formula  symmetry  functional  result
Ba3Ir4Ge16  I4/mmm  r2SCAN  energy above the convex hull 15 meV atom⁻¹; cohesive energy 4.59 eV atom⁻¹; DOS at the Fermi level 0.48 per eV per atom; bare Sommerfeld coefficient 26.0 mJ/(mol K²); ρ 8.09 g/cm³; formation enthalpy with spin-orbit coupling -0.382 eV atom⁻¹
Ni5AuAl6  Cmmm  r2SCAN  energy above the convex hull 47 meV atom⁻¹; cohesive energy 4.60 eV atom⁻¹; DOS at the Fermi level 0.34 per eV per atom; bare Sommerfeld coefficient 9.7 mJ/(mol K²); ρ 7.25 g/cm³; formation enthalpy with spin-orbit coupling -0.591 eV atom⁻¹
ZnGa6Sn  P4/mmm  r2SCAN  energy above the convex hull 171 meV atom⁻¹; cohesive energy 2.55 eV atom⁻¹; DOS at the Fermi level 0.42 per eV per atom; bare Sommerfeld coefficient 7.84 mJ/(mol K²); ρ 6.66 g/cm³; formation enthalpy with spin-orbit coupling 0.173 eV atom⁻¹
Ti6CoSe2  P-62m  r2SCAN  energy above the convex hull 8 meV atom⁻¹; cohesive energy 4.91 eV atom⁻¹; DOS at the Fermi level 0.62 per eV per atom; bare Sommerfeld coefficient 13.05 mJ/(mol K²); ρ 6.04 g/cm³
Sc4ZrCo  P4/mmm  r2SCAN  energy above the convex hull 36 meV atom⁻¹; cohesive energy 4.50 eV atom⁻¹; DOS at the Fermi level 1.00 per eV per atom; bare Sommerfeld coefficient 14.10 mJ/(mol K²); ρ 4.19 g/cm³
La4BiSbS2  P2/m  r2SCAN+rVV10  energy above the convex hull 53 meV atom⁻¹; cohesive energy 5.44 eV atom⁻¹; DOS at the Fermi level 0.48 per eV per atom; bare Sommerfeld coefficient 8.96 mJ/(mol K²); ρ 6.54 g/cm³; formation enthalpy with spin-orbit coupling -1.885 eV atom⁻¹
Ba3Mg4Au4  Immm  r2SCAN  energy above the convex hull 4 meV atom⁻¹; cohesive energy 3.04 eV atom⁻¹; DOS at the Fermi level 0.52 per eV per atom; bare Sommerfeld coefficient 13.5 mJ/(mol K²); ρ 7.20 g/cm³; formation enthalpy with spin-orbit coupling -0.622 eV atom⁻¹
Cr2GeN  R-3m  r2SCAN  energy above the convex hull 89 meV atom⁻¹; cohesive energy 4.26 eV atom⁻¹; DOS at the Fermi level 0.48 per eV per atom; bare Sommerfeld coefficient 4.56 mJ/(mol K²); ρ 6.63 g/cm³
Fe2Ni5Ir  Pbam  r2SCAN  energy above the convex hull 1 meV atom⁻¹; cohesive energy 5.09 eV atom⁻¹; DOS at the Fermi level 0.44 per eV per atom; bare Sommerfeld coefficient 8.24 mJ/(mol K²); ρ 10.83 g/cm³; formation enthalpy with spin-orbit coupling -0.126 eV atom⁻¹
NiCu2Zn9  P-1  r2SCAN  energy above the convex hull 62 meV atom⁻¹; cohesive energy 2.23 eV atom⁻¹; DOS at the Fermi level 0.24 per eV per atom; bare Sommerfeld coefficient 6.8 mJ/(mol K²); ρ 8.28 g/cm³
LaMoB3  P2_1/m  r2SCAN  energy above the convex hull 73 meV atom⁻¹; cohesive energy 6.08 eV atom⁻¹; DOS at the Fermi level 0.34 per eV per atom; bare Sommerfeld coefficient 4.00 mJ/(mol K²); ρ 7.26 g/cm³
Ti4VCo3  Pmmm  r2SCAN  energy above the convex hull 32 meV atom⁻¹; cohesive energy 4.98 eV atom⁻¹; DOS at the Fermi level 0.67 per eV per atom; bare Sommerfeld coefficient 12.56 mJ/(mol K²); ρ 6.27 g/cm³
Pd6PtZn5  Immm  r2SCAN  energy above the convex hull 15 meV atom⁻¹; cohesive energy 3.67 eV atom⁻¹; DOS at the Fermi level 0.28 per eV per atom; bare Sommerfeld coefficient 7.9 mJ/(mol K²); ρ 11.32 g/cm³; formation enthalpy with spin-orbit coupling -0.528 eV atom⁻¹
Ra2MnZn2As2O2  I4/mmm  r2SCAN  energy above the convex hull 9 meV atom⁻¹; cohesive energy 3.74 eV atom⁻¹; DOS at the Fermi level 0.05 per eV per atom; bare Sommerfeld coefficient 1.08 mJ/(mol K²); ρ 7.41 g/cm³; formation enthalpy with spin-orbit coupling -1.458 eV atom⁻¹
Sc2PSe  R-3m  r2SCAN  energy above the convex hull 12 meV atom⁻¹; cohesive energy 5.34 eV atom⁻¹; DOS at the Fermi level 0.39 per eV per atom; bare Sommerfeld coefficient 3.72 mJ/(mol K²); ρ 4.23 g/cm³
Fe3CoNi6  P2_1/m  r2SCAN  energy above the convex hull 72 meV atom⁻¹; cohesive energy 4.74 eV atom⁻¹; DOS at the Fermi level 0.62 per eV per atom; bare Sommerfeld coefficient 14.5 mJ/(mol K²); ρ 8.79 g/cm³
CrNi12Si3  P4/mmm  r2SCAN  energy above the convex hull 16 meV atom⁻¹; cohesive energy 4.90 eV atom⁻¹; DOS at the Fermi level 0.57 per eV per atom; bare Sommerfeld coefficient 21.6 mJ/(mol K²); ρ 8.29 g/cm³
Ta7Mo  Pmmm  r2SCAN  energy above the convex hull 18 meV atom⁻¹; cohesive energy 7.71 eV atom⁻¹; DOS at the Fermi level 1.03 per eV per atom; bare Sommerfeld coefficient 19.36 mJ/(mol K²); ρ 15.98 g/cm³; formation enthalpy with spin-orbit coupling -0.051 eV atom⁻¹
Ca7Pd3  P6_3mc  r2SCAN  energy above the convex hull 19 meV atom⁻¹; cohesive energy 3.17 eV atom⁻¹; DOS at the Fermi level 0.61 per eV per atom; bare Sommerfeld coefficient 14.3 mJ/(mol K²); ρ 3.37 g/cm³
Fe5NiSi2  P-4m2  r2SCAN  energy above the convex hull 0.0 meV atom⁻¹; cohesive energy 4.94 eV atom⁻¹; DOS at the Fermi level 0.59 per eV per atom; bare Sommerfeld coefficient 11.20 mJ/(mol K²); ρ 7.38 g/cm³
HfMo2Fe9  R-3m  r2SCAN  energy above the convex hull 135 meV atom⁻¹; cohesive energy 4.90 eV atom⁻¹; DOS at the Fermi level 0.53 per eV per atom; bare Sommerfeld coefficient 15.1 mJ/(mol K²); ρ 9.15 g/cm³; formation enthalpy with spin-orbit coupling 0.068 eV atom⁻¹
BaNiAs2  Fmm2  r2SCAN  energy above the convex hull 54 meV atom⁻¹; cohesive energy 3.89 eV atom⁻¹; DOS at the Fermi level 0.50 per eV per atom; bare Sommerfeld coefficient 4.76 mJ/(mol K²); ρ 6.06 g/cm³
Mo3Cr4  I4/mmm  r2SCAN  energy above the convex hull 152 meV atom⁻¹; cohesive energy 4.25 eV atom⁻¹; DOS at the Fermi level 0.25 per eV per atom; bare Sommerfeld coefficient 4.06 mJ/(mol K²); ρ 8.38 g/cm³
La2Rh3PdSn4  P-4m2  r2SCAN  energy above the convex hull 14 meV atom⁻¹; cohesive energy 4.95 eV atom⁻¹; DOS at the Fermi level 0.66 per eV per atom; bare Sommerfeld coefficient 15.7 mJ/(mol K²); ρ 8.77 g/cm³; formation enthalpy with spin-orbit coupling -0.813 eV atom⁻¹